Simulation summary

r2SCAN gives ordered Mg0.25Cd0.25Hg0.5Se in I-42m ((110) plane strained biaxially by +3%, remaining dimensions unchanged) a calculated energy gap of 0.4 eV. r2SCAN gives Y2NiRh intermetallic in Fm-3m a volume of 20 Å^3/atom.